Computed values

With r2SCAN, we obtain for RuAuZn$_2$ (#123) a formation energy of -0.17 eV/atom.
With LDA, we obtain for HfSiC$_2$ (#26) (remark: doubtful: it includes the strain energy of another functional's geometry) a formation energy of -0.16 eV/atom.
Calculations on YScN$_2$ (#12) with SevenNet-0 (machine-learned potential) yield a formation energy of -1.80 eV/atom.
Calculations on V$_2$W (#12) with HSE06 yield a formation energy of -0.06 eV/atom.
With WC, we obtain for Hg2SiSe3S (P1) (remark: doubtful: it includes the strain energy of another functional's geometry) a formation energy of -0.33 eV/atom.
Calculations on an ultrathin sheet of InGaSe$_2$ (#25) (1 layer) with rVV10 yield a formation energy of -0.43 eV/atom.
Calculations on A15 Nb$_3$Ir with HSE06 (remark: doubtful: it includes the strain energy of another functional's geometry) yield a formation energy of -0.58 eV/atom.
Calculations on NaNb$_3$O$_6$ (#71) with r2SCAN+rVV10 yield a formation energy of -2.77 eV/atom.
With LAK, we obtain for BaCaMg$_4$As$_4$ (#65) (remark: doubtful: it includes the strain energy of another functional's geometry) a formation energy of -0.87 eV/atom.
Calculations on In$_2$AlSb$_3$ (#65) with r2SCAN yield a formation energy of 0.00 eV/atom.
With r2SCAN+U, we obtain for Ni15Ti4O24 (P-3m1) a formation energy of -1.79 eV/atom.
Calculations on SrCu2SnSe4 (I222) with r2SCAN+rVV10 yield a formation energy of -0.78 eV/atom.
Calculations on MnIrNiAl (#47) with PBEsol yield a formation energy of -0.42 eV/atom.
With RPA@r2SCAN, we obtain for 3R-AgScO$_2$ a formation energy of -2.49 eV/atom.
With r2SCAN+SOC, we obtain for PtAu2In (I-4m2) a formation energy of -0.21 eV/atom.
Calculations on CsNaSeF6 (P312) with PET-MAD-S 1.6+D3(BJ) (machine-learned potential) yield a formation energy of -2.37 eV/atom.
With PET-OMAD-S (machine-learned potential), we obtain for BaPb6 (Cmcm) a formation energy of -0.10 eV/atom.
Calculations on Li$_4$Au$_3$Sb (#139) with BEEF-vdW yield a formation energy of -0.54 eV/atom.
Calculations on KAlBr4 (Pnna) with r2SCAN+rVV10 yield a formation energy of -1.57 eV/atom.
With r2SCAN, we obtain for La$_2$Mo$_2$N$_5$ (#123) a formation energy of -1.15 eV/atom.
Calculations on Co$_3$NiSi$_4$ (#146) with r2SCAN yield a formation energy of -0.47 eV/atom.
With B3LYP, we obtain for yttrium tritelluride (#63) (remark: it relaxed far from the starting structure) a formation energy of -0.99 eV/atom.
Calculations on V$_3$CP (#63) with PBEsol yield a formation energy of -0.78 eV/atom.
Calculations on Na$_2$Cd$_2$IrO$_6$ (#12) with r2SCAN yield a formation energy of -1.23 eV/atom.